crystal  space group  method  remark  result
TaLi3Cs4As4  I-42m  optB86b-vdW  -  volume of the conventional unit cell 695.5 Å³; number of formula units Z 2
cubic spinel zinc gallium oxide  -  DFT (r2SCAN)  -  conventional cell volume 577.9 Å³; number of formula units Z 8
Pd3P  Pnma  DFT (r2SCAN)  -  unit cell volume (16 atoms) 234.4 Å³; volume per atom 14.65 Å³
isoferroplatinum (FePt3)  -  EAM (force field)  not the ground state  volume of the unit cell 55.68 Å³; number of atoms in the cell 4
Th2NBiO  I-4m2  MACE-MPA-0 (machine-learned potential)  -  conventional cell volume (10 atoms) 215.4 Å³; volume per atom 21.54 Å³
Nb5C2N3  P-6m2  HISS  -  unit-cell volume (Z = 1) 108.2 Å³
YCoHfN3  C2/m  DFT (r2SCAN)  -  unit cell volume (Z = 4) 273.8 Å³; volume per atom 11.41 Å³
CuBiO2  P21/m  r2SCAN+D3(BJ)  -  volume of the unit cell 126.0 Å³; number of atoms in the cell 8